When orthorhombic F7Li3Zn2 (Cmc2_1, No. 36) is calculated with DFT-r2SCAN, the atomic volume is 10.1 Å³/atom.
We ran DFT-PBEsol on monoclinic BCuSSe (Cc, No. 9) and found that its harmonic mean of the directional hole effective masses is 0.350 m0, its Voigt–Reuss–Hill shear modulus is 58.96 GPa, its aggregate Young's modulus Y (VRH) is 150.8 GPa, its median optical transition energy E_med is 4.814 eV and its Poisson's ratio (Hill) is 0.279.
When orthorhombic BaSc2Te4 (Pnma, No. 62) is calculated with r2SCAN+rVV10, the magnetic moment per atom is 0.00 Bohr magnetons per atom.
When Mg4CuAu5 (P4/mmm) is calculated with DFT-r2SCAN, the real permittivity ε′ at 633 nm is -24 and the imaginary part of the dielectric constant at a wavelength of 633 nm is 11.
When the dolomite C2CaMgO6 (0001) surface (R-3, No. 148) (half a plane of Mg termination above CO3, from the bulk band edges) is calculated with DFT-r2SCAN, the surface ionisation energy is 6.89 eV.
We ran DFT-r2SCAN on perovskite NdRhO3 (Pnma) and found that its principal component of the electric field gradient at the rhodium site is -3.21 ×10²¹ V/m² and its quadrupole asymmetry parameter for rhodium is 0.66.
When a film of lutetium stannate (110) on VFeSb(110) is calculated with r2SCAN+rVV10 with HSE06 band edges, the valence band offset E_v(Lu2Sn2O7) − E_v(VFeSb) is -1.74 eV and the conduction band offset E_c(Lu2Sn2O7) − E_c(VFeSb) is 1.27 eV.
We ran DFT-r2SCAN on tetragonal Rh3TaTi2 (P4/mmm, No. 123) and found that its DOS at the Fermi level (SOC included) is 1.01 per eV per atom and its SOC-corrected cohesive energy is 6.12 eV per atom.
We ran r2SCAN+rVV10 with HSE06 band edges on Va_In in monoclinic Ag2In2SSe3 (C2, No. 5) (remark: further charges may be stable) and found that its number of unpaired electrons (q = 0) is 1, its number of unpaired electrons (q = -1) is 0.00 and its number of unpaired electrons (q = -3) is 0.00.
We ran WC on hexagonal AuGa3Ge2Sc3 (P-62m, No. 189) and found that its average DOS within approximately ±0.2 eV of the Fermi level is 0.543 states/eV per atom.
We ran DFT-r2SCAN on cubic AuCu4Th (F-43m, No. 216) and found that its imaginary dielectric function ε_2 (interband only) at 0.5 eV is 24, its imaginary dielectric function ε_2 (interband only) at 0.75 eV is 28, its imaginary dielectric function ε_2 (interband only) at 1 eV is 18, its imaginary dielectric function ε_2 (interband only) at 1.25 eV is 8.7, its imaginary dielectric function ε_2 (interband only) at 1.5 eV is 26 and its imaginary dielectric function ε_2 (interband only) at 2 eV is 34.
We ran r2SCAN+rVV10 on indium disilicate (010) with a cubic tantalum nitride (100) overlayer, fit 2 (remark: this method failed a lab check: work of separation) and found that its interfacial work of separation is 2.62 J/m2.
We ran DFT-r2SCAN on a dilute Mg impurity in tetragonal CaIrZn3 (P4/nmm, No. 129) (remark: it replaces Zn) and found that its E_sol at the solubility limit is 0.45 eV and its volume change of the host lattice is 3.7 Å³ per solute atom.
When trigonal Ba3STe2 (P-3m1, No. 164) is calculated with DFT (LDA), the bulk modulus K is 39 GPa.
When Ra3Nb2VO9 (P-3m1) is calculated with DFT-HSE06, the size of the largest magnetic moment inside any vanadium atomic sphere is 2.16 μ_B.
We ran r2SCAN+rVV10 on Bi2I4O13 (P212121) and found that its crystal density is 6.44 g/cc, its energy relative to competing phases is -2 meV per atom and its E_coh is 3.20 eV per atom.